Computed values

NbAuZn4 (space group P6/mmm) by DFT (r2SCAN) -> mean interband ε″ (800–2500 nm) 22
Ta3WMo (space group C2/m) by hybrid DFT (HSE06) (remark: doubtful: it includes the strain energy of another functional's geometry) -> formation enthalpy -0.15 eV atom⁻¹
NaZnAs (space group P63/mmc) by DFT-PBEsol -> hole effective mass (harmonic mean over directions) 0.085 m₀
Bi2O2Se (space group C2/c), O on Se's site by DD-RSH-CAM -> E(0/2+) - E_VBM 0.91 eV, E_CBM - E(0/2+) 0.74 eV
(100)-oriented LaPdSb2 surface (space group P4/nmm), 8.9 Å film by hybrid DFT (HSE06) -> calculated electronic band gap 0.00 eV
I-42d MgSiAs2(110)/I-42d AgAlS2(110), fit 2 by r2SCAN+rVV10 with HSE06 band edges (remark: this method missed its lab check) -> band offset VBM(film) − VBM(substrate) 1.34 eV, band offset CBM(film) − CBM(substrate) -0.09 eV
Hf2Ni2InBi (space group I-42d), at 300 K by DFT (r2SCAN) -> 100 × F_cubic/F_harmonic at classical thermal displacements 13, percentage contribution of four-phonon processes to the scattering of heat-carrying phonons 4, coherence contribution to lattice thermal conductivity in percent 3
KLaPaS4 (space group Imma) by r2SCAN+rVV10 -> energy above hull (E_hull) 123 meV per atom, cohesive energy Ec 5.48 eV atom⁻¹, calculated density 4.02 g cm⁻³, formation energy per atom including spin-orbit coupling -2.000 eV atom⁻¹
P4/nmm LaOCl(001) on I4/mmm Dy2O2Te(103) by r2SCAN+rVV10 -> work of interfacial separation 0.778 J/m^2, shortest interfacial contact distance 2.77 angstrom, interface dipole potential 0.436 eV
Nb2ReS3Se3 (space group Cm) by hybrid DFT (HSE06) -> calculated electronic band gap 0.00 eV
(001)-oriented CuZnV2O7 surface (space group C2), terminated by Zn over O and, on the other side, terminated by Cu over O by DFT (r2SCAN) -> average surface energy 0.66 J/m^2, E_CBM − ESS (lowest unoccupied surface state) 0.21 eV, average of the principal surface stresses (mean of both faces, tension positive) -1.4 N/m
Mg(NO3)2 (space group P-3m1) by r2SCAN + SOC -> spin splitting of the valence band 0.00 meV, linear-in-k valence-band spin-splitting parameter 0.00 eV Å, conduction-electron spin splitting 0.00 meV, spin-splitting coefficient αCB 0.00 eV Å